DFT (r2SCAN) gives TeSe (space group #152) (carriers: holes, per-atom: 0.1) a r2SCAN-calculated critical temperature for superconductivity at a hole doping level of 0.1 per atom of 2.9 K, an anisotropic T_c at a doping of 0.1 holes per atom (r2SCAN) of 3.0 K, a r2SCAN electron-phonon coupling constant λ at a doping of 0.1 holes per atom of 0.83 and a logarithmic average frequency of the Eliashberg function α²F(ω) from r2SCAN with 0.1 doped holes per atom of 5.4 meV.